At the r2SCAN level, the (001) surface of AgCuS (space group Pnma) (ending in Cu over Ag) shows an outer atoms move out from slab middle (Cu) of -1.06 Å. According to r2SCAN, the (1 0 1) facet of SrAu3Al2 intermetallic (space group Pnma, orthorhombic) (terminated by 2 Au, with Sr and 2 Al beneath) has an outer atoms move out from slab middle (Au) of -0.15 Å. At the r2SCAN level, the (0 0 1) facet of ScPtGa2 intermetallic (space group Cmcm, orthorhombic) (Ga-terminated, with ScPt beneath) shows an outer atoms move out from slab middle (Ga) of -0.06 Å. At the r2SCAN level, the (01-12) surface of MgIrF6 (space group R-3) (ending in half a plane of F over 2 F and MgIr) shows an outer atoms move out from slab middle (F) of 0.07 Å. At the r2SCAN level, the (1 0 0) facet of Mg3PtO8B2 (space group C2/m, monoclinic) (O-terminated, with Mg, O and B beneath) shows an outer atoms move out from slab middle (O) of -0.06 Å. According to r2SCAN, the (112) surface of CuAu-ordered GaAlN2 (space group P-4m2) (ending in GaAlN2 over GaAlN2) has an outer atoms move out from slab middle (N) of 0.00 Å, an outer atoms move out from slab middle (Ga) of -0.19 Å and an outer atoms move out from slab middle (Al) of -0.20 Å. At the r2SCAN+U+rVV10 level, the (0 0 1) facet of MoMnTeO6 (space group P21212, orthorhombic) (terminated by 2 O, with Mo beneath) shows an outer atoms move out from slab middle (O) of -0.01 Å. According to r2SCAN+rVV10, the (0 1 3) facet of barium zinc sulfide (Ba2ZnS3) (space group Pnma, orthorhombic) (Zn-terminated, with Ba beneath) has an outer atoms move out from slab middle (Zn) of -0.40 Å.